DFT results

We ran r2SCAN meta-GGA on NiCu$_{2}$ [Cm] and found that its free-carrier plasma frequency is 5.54 eV, its v$_{F}$,rms is 4.91 ×10⁵ m/s, its λ × ρ$_{0}$ is 8.57 ×10⁻¹⁶ Ω m², its ω$_{p}$,min is 5.09 eV, its max. plasma freq. is 6.09 eV and its product of bulk resistivity and mean free path (ρ$_{0λ}$) along the optimal axis is 6.63 ×10⁻¹⁶ Ω m². We ran r2SCAN meta-GGA on Hf2ZrRh [P4/mmm] and found that its free-carrier plasma frequency is 4.34 eV, its v$_{F}$,rms is 4.05 ×10⁵ m/s, its λ × ρ$_{0}$ is 11.2 ×10⁻¹⁶ Ω m², its ω$_{p}$,min is 4.11 eV, its max. plasma freq. is 4.46 eV and its product of bulk resistivity and mean free path (ρ$_{0λ}$) along the optimal axis is 11.0 ×10⁻¹⁶ Ω m².